Sc4PS4 [I4/m] | r2SCAN | E_hull: 83 meV per atom | atomisation energy per atom: 5.50 eV/atom | total DOS at the Fermi energy: 0.28 per eV per atom | bare electronic specific heat coefficient γ: 5.85 mJ/(mol K²) | density ρ: 3.15 g/cm^3
FeNi₂Pt₆ [Fmmm, #69] | r2SCAN | E_hull: 0.0 meV per atom | atomisation energy per atom: 5.56 eV/atom | total DOS at the Fermi energy: 0.54 per eV per atom | bare electronic specific heat coefficient γ: 11.52 mJ/(mol K²) | density ρ: 17.69 g/cm^3 | DFT+SOC formation energy: -0.205 eV/atom
NbMnSb [F-43m, #216] | r2SCAN | E_hull: 121 meV per atom | atomisation energy per atom: 4.22 eV/atom | total DOS at the Fermi energy: 0.34 per eV per atom | bare electronic specific heat coefficient γ: 2.40 mJ/(mol K²) | density ρ: 7.96 g/cm^3 | DFT+SOC formation energy: -0.147 eV/atom
Sc₂FeCu [P4/mmm, #123] | r2SCAN | E_hull: 112 meV per atom | atomisation energy per atom: 4.25 eV/atom | total DOS at the Fermi energy: 0.98 per eV per atom | bare electronic specific heat coefficient γ: 9.28 mJ/(mol K²) | density ρ: 5.17 g/cm^3